First-principles data

cubic TmZn (Pm-3m, cubic) by HSE06+D3 → unit-cell volume 41.28 Å³, number of atoms in the cell 2, volume per atom 20.64 Å³
rhombohedral C2FHf2OZr (R3m, rhombohedral) by DFT (r2SCAN) → unit-cell volume (hexagonal axes, Z = 3) 258.7 Å³
rhombohedral HgO6Ti2Zn (R3, rhombohedral) by DFT (r2SCAN) → unit-cell volume (hexagonal axes) 336.4 Å³, number of formula units Z 3
tetragonal Fe3Ge4MnNd2 (P-4m2, tetragonal) by DFT (PBE) → unit-cell volume 172.3 Å³, number of formula units Z 1
cubic BiRb3S3 (P2_13, cubic) by DFT (r2SCAN) → unit-cell volume 969.9 Å³, number of formula units Z 4
β-O2Pb by DFT (PBEsol) → unit-cell volume 85.32 Å³, number of atoms in the cell 6
Ta3W2Al6 (Cmmm) by DFT (r2SCAN) → unit-cell volume (Z = 2) 348.9 Å³, volume per atom 15.86 Å³
Pt2Pd6SiGe7 (Cm) by DFT (PBEsol) → unit-cell volume 504.2 Å³, number of formula units Z 2, volume per atom 15.76 Å³
cubic AlAuCuHf (F-43m, cubic) by hybrid DFT (HSE06) → unit-cell volume 263.9 Å³, number of formula units Z 4
CrSe2 (Pnnm) by DFT (r2SCAN) → unit-cell volume 117.8 Å³, number of formula units Z 2
B1 CaS by DFT (r2SCAN) → unit-cell volume (8 atoms) 184.8 Å³, volume per atom 23.10 Å³
L21 Co2FeSn by DFT (r2SCAN) → unit-cell volume 211.8 Å³, number of formula units Z 4, volume per atom 13.24 Å³
orthorhombic GaHfNi2SbZr (Fdd2, orthorhombic) by SevenNet-l3i5 (machine-learned potential) → unit-cell volume (Z = 8) 889.0 Å³
cubic AlCa3N (Pm-3m, cubic) by DFT (LDA) → unit-cell volume (5 atoms) 111.9 Å³
orthorhombic As3Ga4N (Pmm2, orthorhombic) by HSE03 → unit-cell volume 156.6 Å³, number of formula units Z 1
tetragonal HfO4Ti (P-42_1m, tetragonal) by DFT (r2SCAN) → unit-cell volume (12 atoms) 137.6 Å³
trigonal SSeW (P-3m1, trigonal) by DFT (LDA) → unit-cell volume 109.7 Å³, number of formula units Z 2, volume per atom 18.29 Å³
rhombohedral GaN4ScY2 (R-3m, rhombohedral) by DFT (LDA) → unit-cell volume (hexagonal axes) 286.9 Å³, number of atoms in the cell 24
Ag2Zn2AlGaS6 (P1) by DFT (PBEsol) → unit-cell volume 243.6 Å³, number of formula units Z 1
CuBiOCl2 (Cmcm) by MACE-MPA-0+D3(BJ) (machine-learned potential) → unit-cell volume 367.6 Å³, number of formula units Z 4, volume per atom 18.38 Å³
CaCdC2O6 (R-3) by DFT (r2SCAN) → unit-cell volume (hexagonal axes) 357.9 Å³, number of atoms in the cell 30
rhombohedral Bi3Te4 (R-3m, rhombohedral) by rev-vdW-DF2 → unit-cell volume (hexagonal axes, 21 atoms) 724.9 Å³, volume per atom 34.52 Å³
trigonal Hf2Te6Th (P-31m, trigonal) by r2SCAN+rVV10 → unit-cell volume (9 atoms) 306.4 Å³
tetragonal S4V5 (I4/m, tetragonal) by DFT (PBEsol) → unit-cell volume 244.5 Å³, number of formula units Z 2, volume per atom 13.58 Å³
tetragonal KLaO8W2 (I-4, tetragonal) by DFT (r2SCAN) → unit-cell volume (24 atoms) 355.9 Å³, volume per atom 14.83 Å³
Ta10CoRh (I4/mmm) by PET-OMat-S (machine-learned potential) → unit-cell volume (Z = 2) 414.2 Å³
LiCu8 (I4/mmm) by r2SCAN+SOC → unit-cell volume (18 atoms) 206.5 Å³, volume per atom 11.47 Å³
rhombohedral Ta4W3 (R-3m, rhombohedral) by EAM (force field) (remark: doubtful: it relaxed to a cell whose proportions differ from the given one's by over 8%) → unit-cell volume (hexagonal axes, 21 atoms) 369.2 Å³
rhombohedral Mg7Mn6NiO14 (R-3, rhombohedral) by hybrid DFT (HSE06) → unit-cell volume (hexagonal axes, Z = 3) 835.8 Å³
orthorhombic As3Ca2Cu8Sb (Amm2, orthorhombic) by DFT (r2SCAN) → unit-cell volume 453.2 Å³, number of formula units Z 2
trigonal AlGa4InN6 (P3m1, trigonal) by DFT (PBE) → unit-cell volume (12 atoms) 147.0 Å³, volume per atom 12.25 Å³
trigonal In2MgTb3 (P-3m1, trigonal) by r2SCAN+rVV10 → unit-cell volume (12 atoms) 314.2 Å³